| compound | space group | theory | remark | total magnetic moment [μB per formula unit] |
|---|---|---|---|---|
| orthorhombic Er3Fe2Si3 | Cmcm | PBEsol | 4f moments left out | 0.00 |